| Formula | Symmetry | Case | Theory | Remark | Hole conductivity effective mass (directional harmonic mean) [mₑ] |
|---|---|---|---|---|---|
| CsNa2PO4 | I-42m | - | TASK | doubtful | 1.776 |
| Ti2SiGeO8 | Pmma | at the lattice parameters of Sn2SiGeO8 | N12 | - | 1.898 |
| Sr2CAs2BrI | Cm | - | LDA | - | 0.501 |
| CsRbTeSe | P3m1 | - | MGGAC | - | 2.150 |
| ZnInGaTe4 | I-4 | - | LDA | - | 0.170 |
| Pb3ZnS2Te2 | R3m | - | GGA-PBEsol | - | 0.678 |
| MgSiAsP | P-4 | 2 + 2 superlattice | PBEsol+D3(BJ) | - | 0.288 |